We ran r2SCAN with HSE06 band edges on PtMgSr3O6 in #167 (remark: only lower bounds) and found that its p type limit above valence band is -0.27 eV and its n type limit below conduction band is 1.86 eV.

We ran r2SCAN with HSE06 band edges on PtTmSb in #216 and found that its p type limit above valence band is -1.54 eV and its n type limit below conduction band is -0.64 eV.

We ran r2SCAN with HSE06 band edges on ordered In0.5Al0.5P in #115 and found that its p type limit above valence band is -0.17 eV and its n type limit below conduction band is -0.26 eV.

When enargite-type Cu3SbS4 is calculated with r2SCAN with HSE06 band edges (remark: only lower bounds), the p type limit above valence band is -2.42 eV.

When PtZnBa3O6 in #167 is calculated with r2SCAN with HSE06 band edges (remark: only lower bounds), the p type limit above valence band is 0.07 eV and the n type limit below conduction band is 1.80 eV.

When Pt3Rb2S4 in #69 is calculated with r2SCAN+rVV10 with HSE06 band edges, the p type limit above valence band is -0.58 eV and the n type limit below conduction band is 0.54 eV.

When CaN6 in #70 is calculated with r2SCAN with HSE06 band edges (remark: only lower bounds), the p type limit above valence band is 2.85 eV and the n type limit below conduction band is -0.15 eV.